Simulation summary

According to r²SCAN+rVV10, the tetragonal Ti5Si4 (100)/TiO2 (110) (P42/mnm) interface (remark: this method failed a lab check: work of separation) has an interfacial work of separation of 2.31 J m-2.